At the r2SCAN level, Ba3In2(PO4)4 (P21/c) shows a calculated min. direct gap of 4.76 eV.
At the HSE06, on the structure from r2SCAN+U level, Li2CuTiO4 (C2/m) shows an electronic part of the relative permittivity (εel) of 4.16.
At the HSE06 level, ordered ZnS0.4Se0.2Te0.4 (I-4m2) shows an a-axis length of 4.094 Å and a c-axis lattice parameter of 28.64 Å.
According to HSE06, CdGaCl4 (P-1) has a calculated E_gap of 3.69 eV.